When BaIn2P2 [P21/m] is calculated with r²SCAN+rVV10, the net moment is 0.00 μB/formula unit.

We ran r2SCAN on tetragonal Al₄RuMoLi₂ [No. 123] and found that its net magnetic moment is 0.00 μB per formula unit.

We ran rev-vdW-DF2 on tetragonal Al₅Cu₂Rh₅Ti₂ [No. 99] and found that its total spin moment per formula unit is 0.09 μB.

We ran r²SCAN+U+rVV10 on rhombohedral Mo₂VTiO₆ [No. 146] and found that its total spin moment per formula unit is 3.0 μB.

When monoclinic CdTl₂Cl₄ [No. 15] is calculated with r²SCAN+rVV10, the magnetic moment per formula unit is 0.00 μB.

When triclinic potassium europium double molybdate [No. 2] is calculated with r2SCAN (remark: the magnetic order is undecided), the magnetic moment per formula unit is 6.0 μB.

We ran r²SCAN+rVV10 on trigonal MgSb₂Te₂ [No. 164] and found that its total magnetic moment per formula unit is 0.00 μB.

When AgPd2CrO4 [C2/c] is calculated with PBE+U (remark: another spin order may be lower), the total spin moment is 1.02 μB/formula unit.

When rhombohedral IrNiSr₂ [No. 160] is calculated with r²SCAN+rVV10, the net magnetic moment is 0.00 μB per formula unit.

When orthorhombic chromous orthosilicate [No. 70] is calculated with r²SCAN+U, the net moment per formula unit is 0.00 μB.

When rhombohedral Ta₁₂ScAs₈S₈ [No. 160] is calculated with r2SCAN, the total spin moment per formula unit is 0.00 μB.

We ran PBE on LaIr2GaSn [P4/nmm] and found that its net magnetic moment is 0.00 μB per formula unit.

We ran PBEsol on triclinic Cu₂Ag₂Rh₃Co [No. 1] (remark: another spin order may be lower) and found that its magnetic moment is 2.87 μB/formula unit.

When V2Ni5Ru [Pbam] is calculated with r2SCAN, the magnetic moment is 0.00 μB/formula unit.

We ran r²SCAN+rVV10 on monoclinic MoNbKO₆ [No. 9] and found that its total magnetic moment per formula unit is 0.00 μB.

When TiTe2 [Pa-3] is calculated with LDA, the total magnetic moment is 0.00 μB/formula unit.